## AlBNAs (R3m, #160)
PET-OMAD-S (machine-learned potential) results
bulk modulus: 147 GPa

## Ba3SrS4 (Pm-3m, #221)
PBEsol results
bulk modulus: 48 GPa